We ran r²SCAN on hexagonal LaMg2ZnP3 (space group P63/mmc, #194) and found that its volume is 22.7 Å3/atom.